GeN4Si2 [P2_1/m] by DFT (r2SCAN) → cell volume V (Z = 2) 154.2 Å³
Rb2SrMgSb2 [P-4m2] by revTPSS → unit cell volume (6 atoms) 239.4 Å³, volume per atom 39.90 Å³
AgK5Te3 [P-62m] by DFT-PBEsol → unit cell volume 377.7 Å³, number of formula units Z 1
AuCuSn [P4/nmm] by DFT (r2SCAN) → unit cell volume (Z = 2) 116.7 Å³
sodium arsenide [P6_3cm] by DFT (r2SCAN) → unit cell volume 592.6 Å³, number of atoms in the cell 24
As2Ni4Sb2Zr3 [I-42m] by GAM → conventional cell volume (Z = 2) 419.8 Å³
Ti(CO3)2 [Pa-3] by r2SCAN+rVV10 → unit cell volume 418.7 Å³, number of formula units Z 4
LiScSe2 [P3m1] by DFT (r2SCAN) → unit cell volume (4 atoms) 89.92 Å³
Co3Ge4Pt [C2/m] by SevenNet-0 (machine-learned potential) → conventional cell volume (Z = 2) 224.7 Å³, volume per atom 14.04 Å³
BNb2P [P6_3/mmc] by PET-MAD-S 1.6 (machine-learned potential) → volume of the unit cell (8 atoms) 113.4 Å³
AgAs2Rb5 [R-3m] by hybrid DFT (HSE06) → cell volume (hexagonal axes, Z = 3) 888.2 Å³, volume per atom 37.01 Å³
GaInS6Sc2 [Cm] by DFT-PBEsol → cell volume V (20 atoms) 421.7 Å³, volume per atom 21.09 Å³
LiNbPtZn [F-43m] by DFT-PBE → unit cell volume 237.1 Å³, number of formula units Z 4
ScPd2Pb [Fm-3m] by OFR2 → unit cell volume 287.5 Å³, number of atoms in the cell 16, volume per atom 17.97 Å³
rocksalt lanthanum arsenide [Fm-3m] by DFT-PBEsol → unit cell volume (Z = 4) 228.6 Å³
AgNi4PdSn8 [C2/m] by MACE-MPA-0 (machine-learned potential) → unit cell volume 566.0 Å³, number of formula units Z 2
CoO2SSr [P4/mmm] by DFT-PBE → unit cell volume 73.22 Å³, number of formula units Z 1, volume per atom 14.64 Å³
La5PTe4 [I4/mmm] by r2SCAN+rVV10 → conventional cell volume 649.8 Å³, number of formula units Z 2, volume per atom 32.49 Å³
CHf2N [R-3m] by DFT-PBE → unit cell volume (hexagonal axes) 146.1 Å³, number of atoms in the cell 12
SnPbGe2 [Pmn21] by DFT-PBEsol → cell volume (8 atoms) 239.4 Å³
Cs4Pt2S2SeTe [Cm] by DFT (r2SCAN) → conventional cell volume 649.6 Å³, number of formula units Z 2
CCdO [I2_12_12_1] by DFT-PBEsol → unit cell volume (Z = 4) 207.1 Å³
AsGa3Sb2 [P3m1] by DFT-PBE → volume of the unit cell (6 atoms) 167.8 Å³, volume per atom 27.96 Å³
BiMg3 [Pm-3m] by PET-OMat-S (machine-learned potential) → cell volume V 99.12 Å³, number of formula units Z 1, volume per atom 24.78 Å³